DFT results

tetragonal BaHfN₂(001) deposited on half-Heusler ThNiSn(100) by r2SCAN+rVV10 with HSE06 band edges => valence band step from ThNiSn to BaHfN₂ -0.95 eV, conduction band step from ThNiSn to BaHfN₂ 0.96 eV
cubic LaAlO₃(110) deposited on cubic Ca₃SnO(110) by r2SCAN+rVV10 with HSE06 band edges => valence band step from Ca₃SnO to LaAlO₃ -5.40 eV, conduction band step from Ca₃SnO to LaAlO₃ -0.776 eV
cubic CdTe(110) deposited on tetragonal CaHCl(001) by r2SCAN+rVV10 with HSE06 band edges => valence band step from CaHCl to CdTe 1.67 eV, conduction band step from CaHCl to CdTe -1.96 eV
P42/nmc HgI2(001) on C2/c LiTa3O8(010) by r2SCAN+rVV10 with HSE06 band edges => valence band step from LiTa₃O₈ to HgI₂ 1.40 eV, conduction band step from LiTa₃O₈ to HgI₂ -1.73 eV